Simulation summary

When CoAuSi2 (space group Pmn21) is calculated with PET-OMat-S (machine-learned potential), the unit cell volume is 114.8 Å³, the number of atoms in the cell is 8 and the volume per atom is 14.35 Å³.
When TiIrSi (space group Pnma) is calculated with PBE, the unit cell volume (Z = 4) is 176.2 Å³.
We ran PBEsol on TiIr2Ga (space group I4/mmm) and found that its unit-cell volume is 113.1 Å³ and its number of atoms in the cell is 8.
When Hf2PtGa2 (space group P4/mbm) is calculated with r2SCAN, the volume of the unit cell is 173.4 Å³ and the number of atoms in the cell is 10.
When Sn2TeO5 (space group P-42_1c) is calculated with r2SCAN, the cell volume (Z = 8) is 1117 Å³.
When NiFe (space group R-3m) is calculated with r2SCAN, the volume of the unit cell (hexagonal axes, 6 atoms) is 67.17 Å³.
We ran PBE on Ta2PSbS2 (space group Cm) and found that its cell volume (Z = 2) is 234.7 Å³.
When AgCdCr4Se8 (space group F-43m) is calculated with r2SCAN, the cell volume V (Z = 4) is 1241 Å³ and the volume per atom is 22.16 Å³.